First-principles data

formula	symmetry	theory	cell volume [Å³]	number of atoms in the cell
α-cristobalite SiO2	P43212	non-SCC DFTB (tight binding)	162.2	12